non-crystalline 70GeO2–30SiO2 (mol%); r2SCAN with HSE06's shift (remark: a learned potential made the glass); calculated Tauc bandgap Eg 5.24 eV; RI at 633 nm 1.596
non-crystalline Si25Se60Te15; r2SCAN with HSE06's shift (remark: a learned potential made the glass; this method failed a lab check: Tauc gap, between like materials); calculated Tauc bandgap Eg 1.684 eV
non-crystalline 59Nb2O5–41Ta2O5 (mol%); r2SCAN with HSE06's shift (remark: a learned potential made the glass); calculated Tauc bandgap Eg 4.294 eV; RI at 633 nm 2.157
non-crystalline 87.2HfO2–10.3SiO2–2.6Ta2O5 (mol%); r2SCAN with HSE06's shift (remark: a learned potential made the glass); calculated Tauc bandgap Eg 5.335 eV; RI at 633 nm 2.079
non-crystalline Sb30Te70; r2SCAN with HSE06's shift (remark: a learned potential made the glass; this method failed a lab check: Tauc gap, between like materials); calculated Tauc bandgap Eg 0.609 eV
non-crystalline 38.9Bi2O3–54.2SiO2–6.9ZrO2 (mol%); r2SCAN with HSE06's shift (remark: a learned potential made the glass); calculated Tauc bandgap Eg 3.785 eV
non-crystalline 69Nb2O5–31Al2O3 (mol%); r2SCAN with HSE06's shift (remark: a learned potential made the glass); calculated Tauc bandgap Eg 4.292 eV; RI at 633 nm 1.992
non-crystalline 76.1HfO2–8.7Al2O3–8.7SiO2–6.5BaO (mol%); r2SCAN with HSE06's shift (remark: a learned potential made the glass); calculated Tauc bandgap Eg 5.653 eV; RI at 633 nm 1.976
non-crystalline Ge40In14Se46; r2SCAN with HSE06's shift (remark: a learned potential made the glass; this method failed a lab check: Tauc gap, between like materials); calculated Tauc bandgap Eg 0.506 eV
non-crystalline 83HfO2–17SiO2 (mol%); r2SCAN with HSE06's shift (remark: a learned potential made the glass); calculated Tauc bandgap Eg 5.569 eV; RI at 633 nm 2.006
non-crystalline Si0.63Al0.21Y0.1B0.06O0.797N0.679; r2SCAN with HSE06's shift (remark: a learned potential made the glass); calculated Tauc bandgap Eg 4.901 eV; RI at 633 nm 1.787
non-crystalline Si0.5Al0.35Sr0.15O1.413N0.175; r2SCAN with HSE06's shift (remark: a learned potential made the glass); calculated Tauc bandgap Eg 5.868 eV; RI at 633 nm 1.622